DFT results

At the r2SCAN level, MgPt6Zn5 (Immm, #71) shows a unit cell volume (Z = 2) of 343.9 Å³.

According to r²SCAN+rVV10, NaAlBr4 (P212121) has a volume of the conventional unit cell of 717.6 Å³, a number of formula units Z of 4 and a volume per atom of 29.90 Å³.

According to LDA, SiO2 (P6222) has a volume of the conventional unit cell of 120.4 Å³ and a number of atoms in the cell of 9.

At the r2SCAN level, ScHf3Si4 (Pm, #6) shows a unit cell volume (Z = 1) of 137.0 Å³ and a volume per atom of 17.13 Å³.